Simulation summary

We ran r2SCAN+SOC on the (100) surface of BaMgAu2Zn (space group No. 119) (6.5 Å film) (remark: doubtful: it includes the strain energy of another functional's geometry) and found that its surface energy is 0.8 J/m2. When Ba2VI6 (space group No. 14) is calculated with r2SCAN+U+rVV10, the formation energy is -1.6 eV/atom.